First-principles data

ZnCd3Se3Te (space group Cm) (+1.5% uniaxial strain along [100], other dimensions held) was studied in hybrid DFT (HSE06), where its min. optical phonon freq. at Γ (imag. as negative) equals 34.65 cm-1. Within hybrid DFT (HSE06), As_Si in 6H-SiC (site 2b at 1/3 2/3 0.83) (remark: further charges may be stable) is found to have a (+1/0) level relative to the valence band maximum of 2.83 eV and a (+1/0) level's depth below the conduction band minimum of 0.08 eV. When SiC (4H, P63mc) is measured, the defect level below the conduction band is 67 meV (for As, donor, hexagonal site, Hall effect).